Boltzmann equation in r²SCAN run on corundum-type Mg₄Nb₂O₉ finished: coherence fraction κC/(κP + κC) at room temperature from r2SCAN BTE calculations = 8.00 %, anisotropy factor κ_lat(max)/κ_lat(min) at room temperature from the BTE with the r2SCAN meta-GGA = 1.08, smallest eigenvalue of the κL tensor at room temperature (r2SCAN-BTE) = 7.43 W/mK, average frequency-normalised phonon linewidth at room temperature (Boltzmann transport, r2SCAN) = 1.80 %, lattice thermal conductivity (κxx + κyy + κzz)/3 at room temperature (r2SCAN, BTE) = 7.61 W/mK, average lattice thermal conductivity at room temperature for a grain size of 20 nm (r2SCAN) = 2.99 W/mK
Boltzmann equation in r²SCAN run on AgIn₃P₂Te₂ (P-4m2) finished: coherence fraction κC/(κP + κC) at room temperature from r2SCAN BTE calculations = 3.35 %, anisotropy factor κ_lat(max)/κ_lat(min) at room temperature from the BTE with the r2SCAN meta-GGA = 2.27, smallest eigenvalue of the κL tensor at room temperature (r2SCAN-BTE) = 1.35 W/mK, average frequency-normalised phonon linewidth at room temperature (Boltzmann transport, r2SCAN) = 2.43 %, mean phonon thermal conductivity at room temperature calculated with the r2SCAN functional = 2.5 W/mK
Boltzmann equation in r²SCAN run on K₂AgSb (Cmcm) finished: coherence fraction κC/(κP + κC) at room temperature from r2SCAN BTE calculations = 10.96 %, anisotropy factor κ_lat(max)/κ_lat(min) at room temperature from the BTE with the r2SCAN meta-GGA = 1.24, smallest eigenvalue of the κL tensor at room temperature (r2SCAN-BTE) = 0.84 W/mK, average frequency-normalised phonon linewidth at room temperature (Boltzmann transport, r2SCAN) = 4.98 %, lattice thermal conductivity (κxx + κyy + κzz)/3 at room temperature (r2SCAN, BTE) = 0.91 W/mK
Boltzmann equation in r²SCAN+rVV10 run on In2Te2S (Imm2) finished: coherence fraction κC/(κP + κC) at room temperature from r2SCAN BTE calculations = 1.51 %, anisotropy factor κ_lat(max)/κ_lat(min) at room temperature from the BTE with the r2SCAN meta-GGA = 2.57, smallest eigenvalue of the κL tensor at room temperature (r2SCAN-BTE) = 1.72 W/mK, average frequency-normalised phonon linewidth at room temperature (Boltzmann transport, r2SCAN) = 2.03 %, lattice thermal conductivity (κxx + κyy + κzz)/3 at room temperature (r2SCAN, BTE) = 2.93 W/mK